{"compound": "Ti4Ta4Se3S", "space_group": "I4mm", "method": "vdW-DF3-opt2", "volume of the conventional unit cell [Å³]": 428.9, "number of atoms in the cell": 24, "volume per atom [Å³]": 17.87}